First-principles data

crystal & symmetry & case & theory & distance from sulfur to the furthest atom in its first coordination sphere [Å] & ε⊥ (normal to the (100) plane) [%] \\
\hline
W2NbS3Te3 & Cm, no. 8 & biaxially strained by -1.2% in the (100) plane & r2SCAN+D3(BJ) & 2.437 & 1.062 \\